SevenNet-l3i5 (machine-learned potential) gives ordered LiSn0.5Ge0.5Se2 (#8) a cell volume (16 atoms) of 416.5 Å³. r²SCAN gives cupric selenide (CuSe) (#216) a cell volume (Z = 4) of 161.2 Å³. B3LYP predicts that rhenium tetraboride (ReB4) (#194) has a conventional cell volume (Z = 2) of 81.10 Å³. BEEF-vdW predicts that ordered Zn0.25Hg0.75Te (#38) has a unit cell volume of 611.4 Å³ and a number of atoms in the cell of 16. PBE0 predicts that CsCl-type rhodium aluminide has a unit cell volume of 26.18 Å³ and a number of atoms in the cell of 2. PET-OMat-S (machine-learned potential) gives Br2 K1 Tl1 (#164) a unit cell volume (Z = 1) of 153.7 Å³. r²SCAN predicts that Bi1 Ni3 Se6 (#148) has a unit cell volume (hexagonal axes, Z = 3) of 686.7 Å³ and a volume per atom of 22.89 Å³. r²SCAN predicts that Cs2 K4 S3 (#182) has a unit cell volume (Z = 2) of 574.4 Å³. r²SCAN gives As3 Hf3 Nb2 (#193) a unit cell volume (16 atoms) of 286.7 Å³ and a volume per atom of 17.92 Å³. PET-OMat-S (machine-learned potential) gives Au3 Ga4 Pd1 Y2 (#115) a unit cell volume of 197.1 Å³ and a number of formula units Z of 1. r²SCAN+rVV10 gives Ag1 Cd2 In1 Se4 (#121) a unit-cell volume of 448.0 Å³, a number of formula units Z of 2 and a volume per atom of 28.00 Å³. r²SCAN predicts that ordered Ba0.75Sr0.25O2 (#71) has a volume of the unit cell of 383.3 Å³ and a number of atoms in the cell of 24. r²SCAN predicts that Li4 S4 Zr1 (#121) has a unit-cell volume of 397.1 Å³, a number of atoms in the cell of 18 and a volume per atom of 22.06 Å³. RPBE gives La3ScN (Pm-3m) a volume of the conventional unit cell (Z = 1) of 143.4 Å³. PET-OMAD-S (machine-learned potential) gives As1 Ga3 P2 (#156) a cell volume V of 125.6 Å³, a number of formula units Z of 1 and a volume per atom of 20.94 Å³. BLYP predicts that Ag3 Na1 Se4 Zr1 (#215) has a unit-cell volume of 277.0 Å³ and a number of atoms in the cell of 9.